DFT results

Calculations on NbSe<sub>4</sub>Ta<sub>2</sub>Te<sub>2</sub> in P3m1 with r2SCAN+rVV10 yield a normalized first moment of the occupied Te 5p projected density of states about E<sub>F</sub> of -2.70 eV, a number of 4p electrons per selenium atom in filled states of 4.4 and a normalized first moment of the occupied Se 4p projected density of states about E<sub>F</sub> of -3.21 eV. Calculations on La<sub>6</sub>P<sub>2</sub>Sb<sub>3</sub>Te in C2/m with r2SCAN+rVV10 yield a normalized first moment of the occupied Sb 5p projected density of states about E<sub>F</sub> of -1.98 eV, a number of 3p electrons per phosphorus atom in filled states of 3.9, a normalized first moment of the occupied P 3p projected density of states about E<sub>F</sub> of -2.38 eV, a number of 5s electrons per tellurium atom in filled states of 1.6, a normalized first moment of the occupied Te 5s projected density of states about E<sub>F</sub> of -11.87 eV and a number of 5p electrons per tellurium atom in filled states of 4.4.